First-principles data

[optPBE-vdW] tantalum titanium tin carbide (TaTiSn2C4) [P3m1, #156]: unit-cell volume (Z = 1) = 122.3 Å³
[r2SCAN] niobium vanadium sulfide (Nb2VS4) [Pnnm, #58]: unit-cell volume = 241.8 Å³, number of formula units Z = 2, volume per atom = 17.27 Å³
[r2SCAN] zinc tantalum sulfide (ZnTa2S6) [P42/mnm, #136]: unit-cell volume = 367.3 Å³, number of atoms in the cell = 18
[SevenNet-l3i5 (machine-learned potential)] GeSiP2O [Cc, #9]: unit-cell volume (Z = 4) = 365.1 Å³
[r2SCAN] titanium tantalum niobium nitride (TiTaNbN3) [P3m1, #156]: unit-cell volume (Z = 1) = 61.98 Å³
[HSE06] Si2GeP4 [Imma]: unit-cell volume (Z = 4) = 491.8 Å³
[r2SCAN+U] iron zirconium fluoride (FeZrF6) [P-1, #2]: unit-cell volume = 123.6 Å³, number of atoms in the cell = 8
[HSE03] Sc2Re2BC2 [P1, #1]: unit-cell volume (Z = 2) = 181.0 Å³
[PET-OMat-S (machine-learned potential)] potassium iron selenide (K2FeSe2) [Ibam, #72]: unit-cell volume = 598.2 Å³, number of atoms in the cell = 20, volume per atom = 29.91 Å³
[PET-OMat-S (machine-learned potential)] intermetallic Mg4Ni3In [P4/mmm, #123]: unit-cell volume (Z = 1) = 127.7 Å³
[CHGNet 0.3.0 (machine-learned potential)] Nb [Im-3m]: unit-cell volume (2 atoms) = 36.93 Å³, volume per atom = 18.47 Å³
[PET-OMat-S (machine-learned potential)] KZn2BO3Cl2 [R32, #155]: unit-cell volume (hexagonal axes) = 582.7 Å³, number of formula units Z = 3